Formula  Space group  Case  Theory  Remark  Result
CrVO3  P1  -  r2SCAN+U  -  largest spin moment within a sphere 2.43 μB
GeO8P2Zn  C2/m, No. 12  conduction-band electrons  r2SCAN+SOC  -  Seebeck coefficient at 600 K (doping 1e+18 per cm³) -480 μV/K; Seebeck coefficient at 600 K (doping 1e+19 per cm³) -285 μV/K; Seebeck coefficient at 600 K (doping 1e+20 per cm³) -115 μV/K
CsBr2  I4/mmm  (110) surface, 10.3 Å film  MS1  -  surface electron affinity 3.1 eV
Ca2NiSn6  Amm2, No. 38  -  r2SCAN meta-GGA  -  states at Fermi level with spin-orbit coupling 0.41 per eV per atom
Hf3Se  Cmcm  on the lattice of Ti3Se  r2SCAN+rVV10  -  density of states within about 0.2 eV of the Fermi level 0.388 states/eV per atom
TaTe2  P63/mmc  on the lattice of VTe2  SCAN  -  density of states within about 0.2 eV of the Fermi level 0.772 states/eV per atom
O8PbZr3  I-42m, No. 121  -  r2SCAN meta-GGA  -  strongest infrared line 416 cm-1; strongest infrared line's intensity 3602 km/mol; total infrared intensity 14119 km/mol; highest polar longitudinal frequency 702 cm-1
BiLu3S6  P21/m, No. 11  -  r2SCAN+rVV10  -  volume 25 Å³ per atom
H6Na2Ni  Fm-3m, No. 225  -  r2SCAN meta-GGA  -  electronic permittivity 3.16; ionic permittivity 3.59; refractive index 1.78; birefringence 0.000; reflectance below the gap 0.078; electronic polarisability 8.70 Å³ per formula unit
BaCuGe2Zn  I-4m2, No. 119  -  r2SCAN meta-GGA  -  colour CIELAB (L*) 74; colour CIELAB (a*) -1; colour CIELAB (b*) -3; colour CIELAB (C*) 3
chromous fluoride (CrF2)  P21/c, No. 14  -  r2SCAN+U and HSE06  -  static permittivity 5
O12ReTm6(21-34) surface  R-3, No. 148  outermost layer O12ReTm6, subsurface O12ReTm6, from the bulk band edges  HSE06 hybrid DFT  4f levels left out  surface ionization energy 5.0 eV
SrZrO3/LaScO3 heterojunction, coherently strained to (001)-oriented LaScO3  -  -  a dielectric-dependent hybrid+SOC  this method failed a lab check: barrier for electrons  electron barrier from the first layer into the second 0.803 eV
h-boron nitride  P63/mmc, No. 194  Ti_{i} defect, under the most favorable growth conditions for the defect  r2SCAN+rVV10 with HSE06 band edges  -  formation energy with Fermi level at valence band top (charge +3) 0.70 eV; formation energy with Fermi level at valence band top (charge +2) 0.28 eV; formation energy with Fermi level at valence band top (charge +1) 1.73 eV; formation energy with Fermi level at valence band top (charge 0) 5.59 eV; formation energy with Fermi level at valence band top (charge -2) 16.74 eV
Ge2Pt2Th  P4/nmm, No. 129  -  r2SCAN meta-GGA  -  shear modulus 46 GPa
EuI4Mn  P2/m, No. 10  -  r2SCAN+U+rVV10  -  quadrupole coupling size (Mn) 4.95 MHz; highest NQR line (Mn) 1.40 MHz
Fr2LiGdCl6  Fm-3m  -  r2SCAN+rVV10  -  effective density of valence states at 300 K 6.7e+20 per cm³; distance to the next valence band of its spin 0.00 eV; distance to the valence top of the other spin 0.00 eV
prilocaine (C13H20N2O)  P-1, No. 2  -  r2SCAN+rVV10 shifted to the HSE06 gap  -  refractive index at long wavelengths 1.68; electronic permittivity 2.82; refractive index at 589 nm 1.70; birefringence at long wavelengths 0.138; birefringence at 589 nm 0.150; Abbe number 43
AsCdP  I212121, No. 24  N_{P} defect, under the most favorable growth conditions for the defect  r2SCAN with HSE06 band edges  -  formation energy with Fermi level at valence band top (charge +2) 2.50 eV; formation energy with Fermi level at valence band top (charge +1) 3.31 eV; formation energy with Fermi level at valence band top (charge 0) 2.33 eV; formation energy with Fermi level at valence band top (charge -1) 4.14 eV
Al2CuNi3  P3m1, No. 156  -  HSE06 hybrid DFT  -  volume 12 Å³ per atom
Ag2Ba3Ca2  C2/m, No. 12  -  r2SCAN meta-GGA  -  states at the Fermi level 0.99 per eV per atom
PbFCl-type strontium chloride fluoride  -  O_{F} defect  HSE06 hybrid DFT  -  transition level above valence band (+2/+1) 0.19 eV; transition level below conduction band (+2/+1) 7.17 eV; transition level above valence band (+1/0) 2.15 eV; transition level below conduction band (+1/0) 5.22 eV; transition level above valence band (0/-1) 2.58 eV; transition level below conduction band (0/-1) 4.78 eV
Pd3SnY4  Pmm2, No. 25  -  r2SCAN meta-GGA  -  mean Bader charge (Y) 1.64 e; mean Bader charge (Pd) -1.69 e; mean Bader charge (Sn) -1.51 e
Ge2SSe  Pmc21, No. 26  T = 300 K  r2SCAN+rVV10  -  median free path (heat carriers) 28 nm; median speed (heat carriers) 1.9 km/s; median lifetime (heat carriers) 14 ps
AlC3La3  Pmma, No. 51  -  r2SCAN+rVV10  -  volume 22 Å³ per atom
Hf3TiO8  I-42m  neutral O vacancy, site 8i at 0.22 0.22 0.41, O-rich  r2SCAN meta-GGA  -  unrelaxed formation energy 6.32 eV; change of net moment 0.0 μB
CoLa6Pd2Pt  P21/c, No. 14  -  r2SCAN meta-GGA  -  states at Fermi level with spin-orbit coupling 0.86 per eV per atom
BIT (Bi4Ti3O12)  Cc, No. 9  -  r2SCAN meta-GGA  -  rms displacement along one axis at 298 K (Bi) 0.097 Å; rms displacement along one axis at 298 K (Ti) 0.075 Å; rms displacement along one axis at 298 K (O) 0.098 Å
GeInO6W  P42nm, No. 102  T = 600 K  r2SCAN+U  -  frequency below which heat is carried in 100 nm grains (50%) 94 cm-1; frequency below which heat is carried in 100 nm grains (90%) 239 cm-1
Zr3PdPt2Al3  P-62m  -  r2SCAN meta-GGA  -  absorption of a small sphere in water (400 to 700 nm) 14 μm²/μm³; absorption of a small sphere in water (700 to 1350 nm) 4.0 μm²/μm³
Sr2HfO4  Pbca  -  r2SCAN meta-GGA  -  density 6.51 g/cm³; energy above competing phases 13 meV/atom; cohesive energy 6.49 eV/atom
Pd2Sc5  Cccm, No. 66  -  r2SCAN meta-GGA  -  colour CIELAB (L*) 77; colour CIELAB (a*) 0.00; colour CIELAB (b*) 8; colour CIELAB (C*) 8